cubic Sr4SeS3 (space group Pm-3m) by DFT-HSE06 → ΔHf -2.30 eV atom⁻¹